First-principles data

Q: What does HSE06 + spin-orbit coupling give for CB electrons in AgIn5Te8 (P-42m)?
A: The 300 K Seebeck coefficient when doped to 1e+18 carriers per cubic centimeter is -237 uV/K, the 300 K Seebeck coefficient when doped to 1e+19 carriers per cubic centimeter is -110 uV/K and the 300 K Seebeck coefficient when doped to 1e+20 carriers per cubic centimeter is -58 uV/K.

Task: estimate the HSE06 + spin-orbit coupling result for holes in Ag2BeGeS4 (I-4).
Answer: 300 K Seebeck coefficient when doped to 1e+18 carriers per cubic centimeter 679 uV/K, 300 K Seebeck coefficient when doped to 1e+19 carriers per cubic centimeter 483 uV/K, 300 K Seebeck coefficient when doped to 1e+20 carriers per cubic centimeter 303 uV/K and 300 K Seebeck coefficient when doped to 1e+21 carriers per cubic centimeter 145 uV/K

Task: estimate the r2SCAN + spin-orbit coupling result for electrons in MgZnSnF6 (P312).
Answer: 300 K Seebeck coefficient when doped to 1e+18 carriers per cubic centimeter -436 uV/K, 300 K Seebeck coefficient when doped to 1e+19 carriers per cubic centimeter -242 uV/K, 300 K Seebeck coefficient when doped to 1e+20 carriers per cubic centimeter -85 uV/K and 300 K Seebeck coefficient when doped to 1e+21 carriers per cubic centimeter -54 uV/K

Task: estimate the r2SCAN + spin-orbit coupling result for holes in Zn3Sb4O6F6 (I-43m).
Answer: 300 K Seebeck coefficient when doped to 1e+18 carriers per cubic centimeter 728 uV/K, 300 K Seebeck coefficient when doped to 1e+19 carriers per cubic centimeter 530 uV/K, 300 K Seebeck coefficient when doped to 1e+20 carriers per cubic centimeter 331 uV/K and 300 K Seebeck coefficient when doped to 1e+21 carriers per cubic centimeter 135 uV/K